formula & symmetry & theory & result \\
\hline
rhombohedral silver bismuth selenide & R-3m, No. 166 & r2SCAN & cell volume (hexagonal axes, Z = 3) 298.1 Å³ \\
CsAl3F10 & C2/m & r2SCAN+rVV10 & cell volume (112 atoms) 1435 Å³ \\